formula  symmetry  functional  result
YBiGeO5  Pbca  r2SCAN shifted to the HSE06 gap with spin–orbit coupling  refractive index along the a axis at 589 nm 2.09; RI at 589 nm (along b) 2.07; refractive index n in the crystallographic c direction at λ = 589 nm 2.07
EuMoO<sub>4</sub>Cl  P-1  r2SCAN shifted to the HSE06 gap  index of refraction at 54° to the b-axis for a wavelength of 589 nm 1.97; refractive index (589 nm, nearly ⊥ ab plane) 2.63; index of refraction at 35° to the a-axis for a wavelength of 589 nm 3.47